Computed values

At the r2SCAN+U level, Fe$_{6}$Li$_{7}$O$_{13}$ (R-3) shows a unit cell volume (hexagonal axes) of 696.5 Å³ and a number of formula units Z of 3.
At the SevenNet-0 (machine-learned potential) level, Cu2ZnSnS4 (I-4) shows a unit cell volume (Z = 2) of 326.0 Å³ and a volume per atom of 20.37 Å³.
At the DFT-HSE06 level, PdO$_{2}$F (C222$_{1}$) shows a unit cell volume (16 atoms) of 192.2 Å³.
At the optB86b-vdW level, CdCu6In (P-6m2) shows a unit cell volume of 111.2 Å³ and a number of formula units Z of 1.
According to DFT-PBEsol, Cu$_{4}$NiIr (P4/mmm) has a unit cell volume (6 atoms) of 70.28 Å³.
According to DFT-r2SCAN, Bi$_{16}$Cu$_{4}$Ni$_{12}$Co$_{2}$Mg$_{7}$Li$_{4}$ (R-3m) has a unit cell volume (hexagonal axes) of 2668 Å³, a number of atoms in the cell of 135 and a volume per atom of 19.76 Å³.
According to optB88-vdW, Pt$_{3}$Nb (Pm-3m) has a unit cell volume of 64.23 Å³ and a number of formula units Z of 1.
At the DFT-r2SCAN level, Zn$_{2}$Pt$_{3}$Mg (Cmmm) shows a unit cell volume (24 atoms) of 349.4 Å³.
At the DFT-r2SCAN level, CuSrN (Cmcm) shows a unit cell volume of 231.8 Å³, a number of formula units Z of 4 and a volume per atom of 19.32 Å³.
At the DFT-PBEsol level, K5RbAu2Br4 (C2) shows a unit cell volume of 872.3 Å³, a number of formula units Z of 2 and a volume per atom of 36.35 Å³.
According to DFT-r2SCAN, Sn$_{3}$Sr$_{4}$O$_{10}$ (I4/mmm) has a unit cell volume (Z = 2) of 477.5 Å³.
According to r2SCAN+rVV10, Ruddlesden-Popper Zr$_{3}$Ba$_{4}$S$_{10}$ (I4/mmm) has a unit cell volume of 890.5 Å³, a number of atoms in the cell of 34 and a volume per atom of 26.19 Å³.
According to r2SCAN+U, InFeZn$_{2}$O$_{5}$ (P6$_{3}$/mmc) has a unit cell volume (Z = 2) of 214.0 Å³.
At the DFT-HSE06 level, Zn$_{2}$MgS$_{3}$ (Imm2) shows a unit cell volume of 250.1 Å³ and a number of formula units Z of 2.
At the DFT-r2SCAN level, Zn$_{3}$CuBa (Cmcm) shows a unit cell volume (20 atoms) of 394.8 Å³.
At the DFT (LDA) level, chalcopyrite zinc germanium arsenide shows a unit cell volume of 347.5 Å³ and a number of atoms in the cell of 16.